Simulation summary

Task: estimate the DFT (r2SCAN) result for Ta$_{2}$SmLaO$_{8}$ in P2.
Answer: highest vibration at Γ, without the longitudinal shift 802 cm⁻¹, scattering efficiency of the strongest Raman line between 120 and 400 cm⁻¹ 80.3 10⁻⁹ per cm and steradian, share of the strongest Raman line between 120 and 400 cm⁻¹ in the spectrum's area 10 % and scattering efficiency of all the Raman lines between 120 and 400 cm⁻¹, longitudinal ones aside 312.0 10⁻⁹ per cm and steradian

Q: What does r²SCAN+U give for Mo$_{2}$MgO$_{7}$ in P2/c?
A: The highest vibration at Γ, without the longitudinal shift is 1014 cm⁻¹, the share of the strongest infrared line in the strength of all is 27 %, the strength of the strongest infrared line is 2297 km/mol per formula unit, the strength per volume of all the infrared lines is 55.11 km/mol per Å³ and the frequency of the strongest infrared line is 737 cm⁻¹.